Q: What does r2SCAN meta-GGA give for PtSb [F-43m]?
A: The volume of the conventional unit cell is 210.7 Å³ and the number of atoms in the cell is 8.